Simulation summary

Crystal  Space group  Theory  Result
AlGa2Sb3  Imm2  PBEsol  cell volume 345.8 Å³; number of formula units Z 2; volume per atom 28.82 Å³
UO2Cl2  R-3m  rVV10  cell volume (hexagonal axes, 15 atoms) 296.4 Å³
Mg4RhAu2Ag  R-3m  r²SCAN  cell volume (hexagonal axes, 24 atoms) 402.0 Å³
NbTaZr  Cm  PET-OMat-S (machine-learned potential)  cell volume 118.0 Å³; number of atoms in the cell 6
tantalum(III) nitride  P-62m  optB86b-vdW  cell volume (Z = 3) 68.52 Å³
Al2Si2O7  C2/m  HSE06  cell volume 214.1 Å³; number of atoms in the cell 22
rhombohedral tetraaluminium tricarbide  -  AM05  cell volume (hexagonal axes, 21 atoms) 243.5 Å³; volume per atom 11.59 Å³
TaInSr2N4  C2/m  PBE  cell volume 231.6 Å³; number of formula units Z 2; volume per atom 14.47 Å³
Hg2CuPtPd2  P3m1  r²SCAN  cell volume (Z = 1) 97.32 Å³; volume per atom 16.22 Å³
Ag2MgSiS4  P-42m  PBEsol  cell volume (Z = 1) 168.7 Å³
3R-tantalum disulphide  -  PBE+D3(BJ)  cell volume (hexagonal axes) 168.3 Å³; number of formula units Z 3; volume per atom 18.70 Å³
AlIn5N6  R3  GFN1-xTB (tight binding)  cell volume (hexagonal axes, Z = 3) 594.3 Å³
Sc2Mn3Co  Cmcm  r²SCAN  cell volume 375.8 Å³; number of formula units Z 4
BiSi2O4  C2  r2SCAN+rVV10  cell volume 2289 Å³; number of formula units Z 20
ZnNa2H4  Fddd  PBE  cell volume 734.7 Å³; number of atoms in the cell 56
CdMgSe2  R3m  PET-MAD-S 1.6 (machine-learned potential)  cell volume (hexagonal axes) 330.4 Å³; number of formula units Z 3; volume per atom 27.53 Å³